Calculated properties

compound, space group, functional, result
BiFeMg₂O₆, "R3, No. 146", r2SCAN, "cell volume V (hexagonal axes, Z = 3) 336.0 Å³; volume per atom 11.20 Å³"
BiLa₄O₄Sb, "Cmmm, No. 65", r2SCAN, cell volume 466.8 Å³; number of atoms in the cell 20
Al₂CuTi₂, "R3m, No. 160", PET-OMat-S (machine-learned potential), unit cell volume (hexagonal axes) 238.7 Å³; number of atoms in the cell 15
HgCu, P-6m2, r2SCAN, conventional cell volume (Z = 1) 34.33 Å³; volume per atom 17.17 Å³
CuIn₅Sr, "Cmmm, No. 65", r2SCAN, conventional cell volume (84 atoms) 2150 Å³
Cs₂F₆InNa, "Fm3̄m, No. 225", r2SCAN, volume of the unit cell 701.2 Å³; number of formula units Z 4
Ge₂Ni₂PdRh, "P4mm, No. 99", r2SCAN+rVV10, cell volume V (Z = 1) 78.17 Å³
Na₃O₃Sc, "C2/m, No. 12", r2SCAN, cell volume V (28 atoms) 416.9 Å³; volume per atom 14.89 Å³
C₂CaCrO₆, "P1̄, No. 2", r2SCAN+U, conventional cell volume 112.3 Å³; number of atoms in the cell 10; volume per atom 11.23 Å³
CoMgSb, "F4̄3m, No. 216", MS2, unit cell volume (12 atoms) 213.9 Å³
Hf₂MoRe₃, "R3̄m, No. 166", r2SCAN, unit-cell volume (hexagonal axes) 311.4 Å³; number of formula units Z 3
alpha-dimagnesium silicate, -, r2SCAN, unit cell volume (28 atoms) 287.6 Å³; volume per atom 10.27 Å³
Cu2Ni4Pd, Cm, r2SCAN, volume of the unit cell 160.8 Å³; number of atoms in the cell 14
AgCuNi₄Sn₂, "Pm, No. 6", PET-OMat-S (machine-learned potential), conventional cell volume (Z = 1) 112.9 Å³
PaNp2S3, C2/m, r2SCAN, unit cell volume 522.2 Å³; number of formula units Z 4
MnTaZr, "Imma, No. 74", r2SCAN, unit cell volume (12 atoms) 217.8 Å³
Ga₂SeTe₃Tl₂, "Fmm2, No. 42", PBEsol, volume of the conventional unit cell (32 atoms) 909.0 Å³; volume per atom 28.41 Å³
lithium selenoindate, "P4̄m2, No. 115", PET-MAD-S 1.6 (machine-learned potential), cell volume V (4 atoms) 104.3 Å³
Co₂CuNb₂, "P4/mbm, No. 127", SOGGA, unit-cell volume (10 atoms) 134.9 Å³; volume per atom 13.49 Å³
CrInO₆Sc, "Fmm2, No. 42", PBEsol, volume of the conventional unit cell 427.3 Å³; number of atoms in the cell 36; volume per atom 11.87 Å³
wurtzite indium monophosphide, "P6₃mc, No. 186", GFN1-xTB (tight binding), unit-cell volume (4 atoms) 106.8 Å³; volume per atom 26.71 Å³
MoMnFeZn, F-43m, PBEsol, unit cell volume (16 atoms) 194.0 Å³
antimony sesquioxide, "P2₁/m, No. 11", rev-vdW-DF2, cell volume V 349.5 Å³; number of atoms in the cell 20
AuMoRu, "I4mm, No. 107", LDA, cell volume 90.82 Å³; number of atoms in the cell 6
ruthenia, "Pa3̄, No. 205", LAK, unit-cell volume (Z = 4) 119.6 Å³
In₂PSb, "C2/m, No. 12", PBEsol, cell volume 190.3 Å³; number of formula units Z 2
CdF₂·2H₂O, "C2/m, No. 12", r2SCAN+D4, cell volume (18 atoms) 174.8 Å³
F₈H₂PbPu, "C2/m, No. 12", r2SCAN, unit cell volume 344.6 Å³; number of formula units Z 2
AlInSTe₂, "Cm, No. 8", r2SCAN+D3(BJ), unit cell volume 580.5 Å³; number of atoms in the cell 20
Ru2CuAl4, R-3m, r2SCAN, unit cell volume (hexagonal axes) 298.0 Å³; number of formula units Z 3
wurtzite SnC, P63mc, MACE-MPA-0 (machine-learned potential), cell volume V 65.23 Å³; number of atoms in the cell 4
TiMoCo6, P-6m2, PBEsol, volume of the conventional unit cell 87.90 Å³; number of formula units Z 1